Computed values

* WMoFeB2 [Cmmm, No. 65]: PBEsol (remark: another spin order may be lower) magnetic moment 1.67 μB per formula unit
* Re2C [R3m, No. 160]: r2SCAN magnetic moment 0.00 μB per formula unit
* Rh2Ti2V2N3 [P-3m1, No. 164]: r2SCAN (remark: the magnetic order is undecided) magnetic moment 0.00 μB per formula unit
* BiFe2InO6 [R3, No. 146]: r2SCAN+U magnetic moment 0.00 μB per formula unit
* HoAs2O4Cl [P4/mmm]: LDA+U+SOC (remark: another spin order may be lower) magnetic moment 3.86 μB per formula unit
* Sm2O2S [P-3m1]: HSE06 (remark: other calculations of this phase find no net moment) magnetic moment 10.0 μB per formula unit
* Ag16MgZn7Si8Se32 [I-4]: r2SCANh magnetic moment 0.00 μB per formula unit
* Zr3Mn2Ni [P4/mmm, No. 123]: r2SCAN magnetic moment 0.00 μB per formula unit
* NiO [Fm-3m]: PBE (remark: not the ground state) magnetic moment 1.59 μB per formula unit
* L10 NiFe: PBE magnetic moment 3.23 μB per formula unit
* C10H14FeN4O12 [P-1]: rVV10 (remark: another spin order may be lower) magnetic moment 4.00 μB per formula unit
* Y2MnRh3 [R-3m]: r2SCAN magnetic moment 0.00 μB per formula unit
* Ag3Mg2RuO6 [C2/m, No. 12]: r2SCAN magnetic moment 0.00 μB per formula unit
* MgV2O6 [I4/mmm]: r2SCAN+U magnetic moment 0.00 μB per formula unit
* NaCo2(SeO4)2(OH)·H2O [Cm]: r2SCAN+U magnetic moment 0.00 μB per formula unit
* Sr3MoO6 [P21/c]: HSE06 magnetic moment 0.00 μB per formula unit
* Fe2BiNbO6 [R3]: PBEsol+SOC (remark: another spin order may be lower) magnetic moment 8.01 μB per formula unit
* RhCoHgAl [F-43m, No. 216]: r2SCAN (remark: another spin order may be lower) magnetic moment 1.37 μB per formula unit
* Hf7O8N4 [P-1, No. 2]: PBE magnetic moment 0.00 μB per formula unit
* Hf2Zr3B10 [P6/mmm, No. 191]: r2SCAN magnetic moment 0.00 μB per formula unit
* ZnAl2GeSe6 [P-31m, No. 162]: r2SCAN+rVV10 magnetic moment 0.00 μB per formula unit
* Rb2HgO2 [I4/mmm]: r2SCAN+rVV10 magnetic moment 0.00 μB per formula unit
* thortveitite-type indium digermanate [C2/m, No. 12]: r2SCANh magnetic moment 0.00 μB per formula unit
* AgGaTeS [Cc, No. 9]: r2SCAN+rVV10 magnetic moment 0.00 μB per formula unit